formula, space group, functional, result
Ca1 Pd1 Si1 Zn2, Imm2, r2SCAN, quadrupole coupling size (Pd) 29.8 MHz; highest NQR line (Pd) 8.08 MHz; field gradient Vzz (Si) 1.62 ×10²¹ V/m²; field gradient's asymmetry (Si) 0.33
Ge1 La2 N5 Nb1, Cmc21, r2SCAN, quadrupole coupling size (Nb) 36.2 MHz; highest NQR line (Nb) 5.78 MHz
As2 Hf1 Sc2, P4/mbm, r2SCAN, quadrupole coupling size (Hf) 749 MHz; highest NQR line (Hf) 160 MHz; field gradient Vzz (As) 3.92 ×10²¹ V/m²; field gradient's asymmetry (As) 0.23; quadrupole coupling size (As) 29.5 MHz; highest NQR line (As) 14.9 MHz
Cu1 In5 Sc1, P4/mmm, r2SCAN, quadrupole coupling size (Cu) 2.91 MHz; highest NQR line (Cu) 1.46 MHz
Cr1 F12 Li6, R-3, r2SCAN, quadrupole coupling size (Cr) 2.86 MHz; highest NQR line (Cr) 1.43 MHz
Al5 Pd1 Ti1, P4/mmm, r2SCAN, quadrupole coupling size (Pd) 37.6 MHz; highest NQR line (Pd) 11.3 MHz
Ba1 Ca1 La2 Se4, P2/m, r2SCAN+rVV10, quadrupole coupling size (Ca) 0.255 MHz; highest NQR line (Ca) 0.052 MHz
Ca4ScNb3N8, R-3m, r2SCAN, quadrupole coupling size (Nb) 24.8 MHz; highest NQR line (Nb) 4.13 MHz
Br1 Cl2 Ti1, Amm2, r2SCAN+U+rVV10, quadrupole coupling size (Br) 118 MHz; highest NQR line (Br) 61.7 MHz
Eu2 La1 N1 Sn1, P4/mmm, r2SCAN+rVV10, quadrupole coupling size (Eu) 743 MHz; highest NQR line (Eu) 223 MHz; field gradient Vzz (Sn) -0.72 ×10²¹ V/m²; field gradient's asymmetry (Sn) 0.00; field gradient Vzz (N) -1.24 ×10²¹ V/m²; field gradient's asymmetry (N) 0.00
Co6 Mo1 Ta1, Pmm2, r2SCAN, quadrupole coupling size (Mo) 0.636 MHz; highest NQR line (Mo) 0.179 MHz
S1 Se1 Sn1, P63mc, r2SCAN+rVV10, quadrupole coupling size (S) 9.89 MHz; highest NQR line (S) 4.95 MHz
Ge1 In1 Ir1, P4/nmm, r2SCAN, quadrupole coupling size (Ge) 10.4 MHz; highest NQR line (Ge) 1.74 MHz
S3 Tl1 Y1 Zn1, Cmcm, r2SCAN, quadrupole coupling size (Zn) 12.6 MHz; highest NQR line (Zn) 3.78 MHz
Mn1 O8 Rb1 Ru2, P-1, r2SCAN, quadrupole coupling size (Mn) 24.5 MHz; highest NQR line (Mn) 7.00 MHz; field gradient Vzz (Ru) 6.77 ×10²¹ V/m²; field gradient's asymmetry (Ru) 0.58; quadrupole coupling size (Ru) 75.3 MHz; highest NQR line (Ru) 21.3 MHz
Pd1 Pt3 V2, Cmmm, r2SCAN, quadrupole coupling size (Pd) 71.5 MHz; highest NQR line (Pd) 19.9 MHz
Hf5 Sb3 Zn1, P63/mcm, r2SCAN, quadrupole coupling size (Sb) 51.2 MHz; highest NQR line (Sb) 14.6 MHz
C6H8MnN8O4, Pnnm, r2SCAN+rVV10, quadrupole coupling size (O) 7.45 MHz; highest NQR line (O) 2.13 MHz
Cu1 H12 N2 O6 Sn1, P-1, r2SCAN+U+rVV10, quadrupole coupling size (Cu) 59.0 MHz; highest NQR line (Cu) 29.9 MHz; field gradient Vzz (Sn) 5.65 ×10²¹ V/m²; field gradient's asymmetry (Sn) 0.36
Ga4 Ge3 Mg1 Sr2, P-4m2, r2SCAN, quadrupole coupling size (Mg) 7.00 MHz; highest NQR line (Mg) 2.10 MHz
H2 S1 Th1, Pmmn, r2SCAN, quadrupole coupling size (H) 0.034 MHz; highest NQR line (H) 0.027 MHz; field gradient Vzz (S) 1.03 ×10²¹ V/m²; field gradient's asymmetry (S) 0.33; quadrupole coupling size (S) 1.72 MHz; highest NQR line (S) 0.876 MHz
In1 N1 Sr2 Zn1, P21/m, r2SCAN+rVV10, quadrupole coupling size (In) 373 MHz; highest NQR line (In) 61.9 MHz; field gradient Vzz (N) 2.36 ×10²¹ V/m²; field gradient's asymmetry (N) 0.46; quadrupole coupling size (N) 1.16 MHz; highest NQR line (N) 1.01 MHz
MoFeGa, P-62m, r2SCAN, quadrupole coupling size (Ga) 30.7 MHz; highest NQR line (Ga) 15.5 MHz
ZrTaTe4, P-3m1, r2SCAN+rVV10, quadrupole coupling size (Ta) 1541 MHz; highest NQR line (Ta) 330 MHz
Bi2 Ca1 O6, P42/mnm, r2SCAN, quadrupole coupling size (Bi) 104 MHz; highest NQR line (Bi) 16.6 MHz
Rb3NaTh2S6, C2/m, r2SCAN+rVV10, quadrupole coupling size (Th) 805 MHz; highest NQR line (Th) 241 MHz
CuMnAm2O6, P21/c, r2SCAN+U, quadrupole coupling size (Mn) 12.5 MHz; highest NQR line (Mn) 3.62 MHz
Co1 Ni1 Pd1, I4mm, r2SCAN, quadrupole coupling size (Ni) 7.98 MHz; highest NQR line (Ni) 3.99 MHz; field gradient Vzz (Pd) 3.53 ×10²¹ V/m²; field gradient's asymmetry (Pd) 0.00; quadrupole coupling size (Pd) 56.3 MHz; highest NQR line (Pd) 16.9 MHz
I2 Sn1 Y2, P-3m1, r2SCAN+rVV10, quadrupole coupling size (I) 38.6 MHz; highest NQR line (I) 11.6 MHz
Cs4Rb3KH8, R-3m, r2SCAN+rVV10, quadrupole coupling size (K) 0.845 MHz; highest NQR line (K) 0.423 MHz
Sr2Ni4GeAs3, P-4m2, r2SCAN, quadrupole coupling size (Ge) 62.4 MHz; highest NQR line (Ge) 10.4 MHz
Al3 In2 La3 Rh1, P-62m, r2SCAN, quadrupole coupling size (Al) 5.07 MHz; highest NQR line (Al) 1.44 MHz